First-principles data

[r2SCAN meta-GGA] In₂ZnAg₂S₅ in C222₁: ΔEf = -0.6 eV/atom